First-principles data

compound, space group, functional, remark, result, observed
UGe2, Cmmm, r²SCAN, -, bulk modulus 81 GPa, -
InSnBr3, C2/m, HSE06, doubtful: two programs disagree under PBEsol, lattice constant a 14.49 Å, -
Ce2PuO4Te, P4/mmm, r2SCAN+U, -, "sizes of spin moments (with spin-orbit coupling, Ce) 0.79 μB; sizes of spin moments (with spin-orbit coupling, Pu) 3.75 μB; net spin moment (with spin-orbit coupling) 5.82 μB per formula unit", -
α-Cd3P2, -, OFR2, -, formation energy -0.10 eV per atom, formation enthalpy -100.9 kJ/mol (298 K)